First-principles data

compound	symmetry	theory	result
CaTiV(PO<sub>4</sub>)<sub>3</sub>	No. 9	r²SCAN+U	volume 13 Å³ per atom
P63/mmc Ti3Al(0001) on Fd-3m MgAl2O4(111)	-	r²SCAN+rVV10	shortest distance across 2.01 Å; interface dipole 4.09 eV
Cs2TlSc3F12	R-3m	r²SCAN with spin–orbit coupling	valence spin splitting 0.00 meV; valence spin splitting coefficient α 0.00 eV Å; conduction spin splitting 0.00 meV; conduction spin splitting coefficient α 0.00 eV Å
Mg<sub>3</sub>IrPd<sub>2</sub>	No. 123	r2SCAN	volume 15 Å³ per atom